Computed values

1. Cs2TlCu2F7 (I4/mmm): r2SCAN meta-GGA magnetization M 0.00 μ_B/atom
2. ε-SnCu3 (Cmcm): r2SCAN meta-GGA (remark: metallic, and in good metals electrons carry most of the heat) Pugh's ratio B/G 2.72, compressional wave velocity 4.50 km/s, transverse elastic wave velocity v_t 2.23 km/s, average acoustic velocity 2.51 km/s, Debye temperature (Θ_D) 309 K, theoretical minimum κ_L 0.86 W/mK
3. Rb2NaC2O6 (R-3m): r2SCAN meta-GGA mean net atomic charge of Rb from Bader analysis 0.88 e, mean net atomic charge of Na from Bader analysis 0.91 e, mean net atomic charge of C from Bader analysis 2.38 e, mean net atomic charge of O from Bader analysis -1.24 e
4. PaCr2CuO8 (I-4m2): r²SCAN+U V/N 12.7 Å^3/atom
5. 4H-SiC, pair made of a phosphorus dopant on a silicon site and a beryllium dopant on a silicon site: HSE06 hybrid DFT complex binding energy (Fermi energy at the valence band edge, positive = bound) 0.23 eV, complex binding energy (Fermi energy at mid-gap, positive = bound) 1.00 eV, complex binding energy (Fermi energy at the conduction band edge, positive = bound) 1.00 eV, complex binding energy (neutral defects, positive = bound) 3.37 eV
6. IrPtNaO6 (P-31c): r2SCAN meta-GGA absolute value of the spin moment μ_S at the Ir site (SOC included) 0.59 Bohr magnetons
7. clinobarylite (Be2BaSi2O7): r²SCAN shifted to the HSE06 gap refractive index in the long-wavelength limit 1.68, high-frequency dielectric constant 2.81, refractive index at 589 nm 1.69, birefringence Δn at long wavelengths 0.013, birefringence at 589 nm 0.014, Abbe no. 78 [lab value: Be2BaSi2O7 (barylite): size of the birefringence = 0.013 (single crystal); Be2BaSi2O7 (barylite, orthorhombic): refractive index = 1.7 (at 589 nm, single value)]
8. BiLuO4 (P2/c): r2SCAN meta-GGA average QTAIM atomic volume of Lu 11.4 Å3, average QTAIM atomic volume of Bi 13.1 Å3, average QTAIM atomic volume of O 12.8 Å3
9. Ra4TeI5 (Immm): r²SCAN+rVV10 visible light transmittance of a 10 nm film 95 %, spectral width of the hyperbolic regime 0.59 eV, average interband contribution to Im(ε) in the 800–2500 nm range 2.4
10. Sn8Mg8La5 (C2/m): r2SCAN meta-GGA first-neighbor distance r(Mg–Sn) 2.80 Å, first-neighbor distance r(La–Sn) 3.26 Å
11. SmInTe2 (R-3m): PET-OMat-S (machine-learned potential) V/N 35.4 Å^3/atom
12. Al2Pt3La (Cmcm): r2SCAN meta-GGA a-axis lattice constant 10.24 Å, b-axis length 8.173 Å, c lattice constant 5.416 Å, density 11.40 g/cm3, mean nearest-neighbour distance 2.560 Å, minimum nearest-neighbour distance 2.450 Å